Q: What does DFT-r2SCAN give for Sn3As2P (I4/mmm, tetragonal)?
A: The energy above hull is 40 meV/atom, the cohesive energy is 3.18 eV/atom, the states at Fermi level is 0.31 per eV per atom, the unenhanced Sommerfeld coefficient is 4.44 mJ/(mol K²), the density is 6.45 g/cm³ and the formation energy with spin-orbit coupling is -0.023 eV/atom.

Q: What does DFT-r2SCAN give for SrMg11Ni intermetallic (C2/m, monoclinic)?
A: The energy above hull is 44 meV/atom, the cohesive energy is 1.97 eV/atom, the states at Fermi level is 0.58 per eV per atom, the unenhanced Sommerfeld coefficient is 17.8 mJ/(mol K²) and the density is 2.29 g/cm³.

Q: What does DFT-r2SCAN give for MnAlSi (manganese aluminum silicide) (P4/nmm, tetragonal)?
A: The energy above hull is 40 meV/atom, the cohesive energy is 4.11 eV/atom, the states at Fermi level is 0.30 per eV per atom, the unenhanced Sommerfeld coefficient is 2.10 mJ/(mol K²) and the density is 4.37 g/cm³.

Q: What does DFT-r2SCAN give for CuSbS (Pmn21, orthorhombic)?
A: The energy above hull is 105 meV/atom, the cohesive energy is 3.27 eV/atom, the states at Fermi level is 0.35 per eV per atom, the unenhanced Sommerfeld coefficient is 2.43 mJ/(mol K²), the density is 6.12 g/cm³ and the formation energy with spin-orbit coupling is -0.135 eV/atom.

Task: estimate the r2SCAN+rVV10 result for Y2SnP (yttrium tin phosphide) (R-3m, rhombohedral).
Answer: energy above hull 74 meV/atom, cohesive energy 5.24 eV/atom, states at Fermi level 0.31 per eV per atom, unenhanced Sommerfeld coefficient 2.92 mJ/(mol K²), density 5.28 g/cm³ and formation energy with spin-orbit coupling -1.317 eV/atom

Q: What does DFT-r2SCAN give for Ho8CoGa3 intermetallic (P63mc, hexagonal)?
A: The energy above hull is 0.0 meV/atom, the states at Fermi level is 0.05 per eV per atom, the unenhanced Sommerfeld coefficient is 1.4 mJ/(mol K²) and the density is 9.06 g/cm³.

Task: estimate the DFT-r2SCAN result for V5Mn4Rh (P4/mmm).
Answer: energy above hull 35 meV/atom, cohesive energy 4.41 eV/atom, states at Fermi level 0.59 per eV per atom, unenhanced Sommerfeld coefficient 14.0 mJ/(mol K²) and density 7.15 g/cm³

Q: What does DFT-r2SCAN give for CuAuAl4 (P4/mmm)?
A: The energy above hull is 5 meV/atom, the cohesive energy is 3.96 eV/atom, the states at Fermi level is 0.27 per eV per atom, the unenhanced Sommerfeld coefficient is 3.84 mJ/(mol K²), the density is 6.03 g/cm³ and the formation energy with spin-orbit coupling is -0.364 eV/atom.

Q: What does r2SCAN+rVV10 give for La2Au2Sb (lanthanum gold antimonide) (P4/mbm, tetragonal)?
A: The energy above hull is 129 meV/atom, the cohesive energy is 4.77 eV/atom, the states at Fermi level is 0.44 per eV per atom, the unenhanced Sommerfeld coefficient is 5.20 mJ/(mol K²), the density is 9.97 g/cm³ and the formation energy with spin-orbit coupling is -1.007 eV/atom.

Q: What does DFT-r2SCAN give for La2Co3Sn5 (Ibam)?
A: The energy above hull is 79 meV/atom, the cohesive energy is 4.20 eV/atom, the states at Fermi level is 0.54 per eV per atom, the unenhanced Sommerfeld coefficient is 12.8 mJ/(mol K²), the density is 7.92 g/cm³ and the formation energy with spin-orbit coupling is -0.370 eV/atom.

Q: What does DFT-r2SCAN give for La2Rh3ZnSb4 (lanthanum rhodium zinc antimonide) (P-4m2, tetragonal)?
A: The energy above hull is 69 meV/atom, the cohesive energy is 4.44 eV/atom, the states at Fermi level is 0.44 per eV per atom, the unenhanced Sommerfeld coefficient is 10.4 mJ/(mol K²), the density is 8.54 g/cm³ and the formation energy with spin-orbit coupling is -0.854 eV/atom.

Task: estimate the r2SCAN+rVV10 result for Cu3MoCl9 (copper molybdenum chloride) (Cc, monoclinic).
Answer: energy above hull 94 meV/atom, cohesive energy 3.18 eV/atom, states at Fermi level 0.30 per eV per atom, unenhanced Sommerfeld coefficient 9.1 mJ/(mol K²) and density 3.11 g/cm³

Q: What does r2SCAN+U give for Ni2CoFe3(PO4)6 (R3, rhombohedral)?
A: The energy above hull is 79 meV/atom, the states at Fermi level is 0.40 per eV per atom, the unenhanced Sommerfeld coefficient is 34.2 mJ/(mol K²) and the density is 3.55 g/cm³.

Q: What does DFT-r2SCAN give for BaCa5Mg6 (Cmmm)?
A: The energy above hull is 41 meV/atom, the cohesive energy is 1.95 eV/atom, the states at Fermi level is 0.84 per eV per atom, the unenhanced Sommerfeld coefficient is 23.8 mJ/(mol K²) and the density is 2.03 g/cm³.

Q: What does DFT-r2SCAN give for Ba2Mg12In5 intermetallic (R-3m, rhombohedral)?
A: The energy above hull is 56 meV/atom, the cohesive energy is 2.12 eV/atom, the states at Fermi level is 0.31 per eV per atom, the unenhanced Sommerfeld coefficient is 13.7 mJ/(mol K²) and the density is 3.82 g/cm³.

Q: What does DFT-r2SCAN give for Sc2Pt9Ga intermetallic (P4/mmm, tetragonal)?
A: The energy above hull is 2 meV/atom, the cohesive energy is 6.07 eV/atom, the states at Fermi level is 0.67 per eV per atom, the unenhanced Sommerfeld coefficient is 19.1 mJ/(mol K²), the density is 17.13 g/cm³ and the formation energy with spin-orbit coupling is -0.872 eV/atom.

Task: estimate the DFT-r2SCAN result for NaTl2IrO6 (sodium thallium iridium oxide) (R3, rhombohedral).
Answer: energy above hull 30 meV/atom, cohesive energy 3.91 eV/atom, states at Fermi level 0.09 per eV per atom, unenhanced Sommerfeld coefficient 2.0 mJ/(mol K²), density 9.14 g/cm³ and formation energy with spin-orbit coupling -0.954 eV/atom

Q: What does DFT-r2SCAN give for EuMg2H6 (P4/mmm)?
A: The energy above hull is 0.0 meV/atom, the cohesive energy is 2.60 eV/atom, the states at Fermi level is 0.011 per eV per atom, the unenhanced Sommerfeld coefficient is 0.27 mJ/(mol K²) and the density is 3.10 g/cm³.

Task: estimate the DFT-r2SCAN result for PtAg8 intermetallic (I4/mmm, tetragonal).
Answer: energy above hull 9 meV/atom, cohesive energy 3.20 eV/atom, states at Fermi level 0.25 per eV per atom, unenhanced Sommerfeld coefficient 5.22 mJ/(mol K²), density 11.51 g/cm³ and formation energy with spin-orbit coupling -0.006 eV/atom

Q: What does DFT-r2SCAN give for ZrCuZn (P-6m2)?
A: The energy above hull is 51 meV/atom, the cohesive energy is 3.92 eV/atom, the states at Fermi level is 0.60 per eV per atom, the unenhanced Sommerfeld coefficient is 4.23 mJ/(mol K²) and the density is 7.69 g/cm³.

Task: estimate the DFT-r2SCAN result for La4MgZn intermetallic (P4/mmm, tetragonal).
Answer: energy above hull 6 meV/atom, cohesive energy 3.31 eV/atom, states at Fermi level 0.66 per eV per atom, unenhanced Sommerfeld coefficient 9.30 mJ/(mol K²) and density 5.58 g/cm³

Task: estimate the DFT-r2SCAN result for TiRhZn2 intermetallic (Pmmn, orthorhombic).
Answer: energy above hull 32 meV/atom, cohesive energy 3.78 eV/atom, states at Fermi level 0.45 per eV per atom, unenhanced Sommerfeld coefficient 4.28 mJ/(mol K²) and density 8.27 g/cm³

Q: What does r2SCAN+rVV10 give for SrTa4S8 (P-1)?
A: The energy above hull is 31 meV/atom, the cohesive energy is 6.06 eV/atom, the states at Fermi level is 0.37 per eV per atom, the unenhanced Sommerfeld coefficient is 11.2 mJ/(mol K²), the density is 6.79 g/cm³ and the formation energy with spin-orbit coupling is -1.444 eV/atom.

Task: estimate the DFT-r2SCAN result for Mg6Rh2Ag intermetallic (P-3m1, trigonal).
Answer: energy above hull 46 meV/atom, cohesive energy 2.96 eV/atom, states at Fermi level 0.48 per eV per atom, unenhanced Sommerfeld coefficient 10.17 mJ/(mol K²) and density 4.93 g/cm³